Q: What does r2SCAN give for HfNiAl in P-62m, #189?
A: The unit cell volume (Z = 3) is 138.9 Å³ and the volume per atom is 15.43 Å³.

Q: What does r²SCAN+rVV10 give for HgC₃NH₄Cl₂ in P-1, #2?
A: The unit cell volume (Z = 2) is 297.9 Å³.

Task: estimate the PBEsol result for LiCa2ReO6 in Fm-3m.
Answer: conventional cell volume (40 atoms) 445.0 Å³

Q: What does r2SCAN give for Cs2LiLuCl6 in Fm-3m?
A: The unit-cell volume is 1127 Å³ and the number of formula units Z is 4.